Calculated properties

DFT-LDA predicts that CuSr2O2I (space group R-3m, no. 166) has a minimum optical phonon frequency ω_min at the Γ point (imaginary modes negative) of 57.52 cm^-1.
MACE-MPA-0+D3(BJ) (machine-learned potential) predicts that Al2Mg2S3Te2 (space group P-3m1, no. 164) (under biaxial strain of -0.8% in the (0001) plane) has a minimum optical phonon frequency ω_min at the Γ point (imaginary modes negative) of 31.66 cm^-1.
SevenNet-l3i5 (machine-learned potential) gives CrCo5 (space group P-62m) a minimum optical phonon frequency ω_min at the Γ point (imaginary modes negative) of 155.4 cm^-1.
HISS+SOC gives Ca2HgSi (space group Fm-3m) a minimum optical phonon frequency ω_min at the Γ point (imaginary modes negative) of 80.02 cm^-1.